{"compound": "Sr2Ru4Si3Ge", "space_group": "Amm2", "method": "MACE-MPA-0 (machine-learned potential)", "unit cell volume (20 atoms) [Å³]": 386.5}
{"compound": "hexagonal Rb-Sr-Au compound RbSrAu10", "space_group": "P6/mmm, no. 191", "method": "r2SCAN", "unit cell volume [Å³]": 259.2, "number of formula units Z": 1, "volume per atom [Å³]": 21.60}
{"compound": "RhIrNi2Al4", "space_group": "Pmm2", "method": "r2SCAN", "cell volume (Z = 1) [Å³]": 101.0}
{"compound": "cubic Fe-Ta-In compound Fe2TaIn", "space_group": "Fm-3m, no. 225", "method": "PBEsol", "unit cell volume (Z = 4) [Å³]": 221.0}